Calculated properties

r²SCAN run on Sc5AgAl4 (P4/mmm) finished: interband ε2 at 3 eV = 12, interband ε2 at 5 eV = 6.0
HSE run on antiperovskite Mg3NAs, at 10 GPa finished: calculated bandgap = 2.3 eV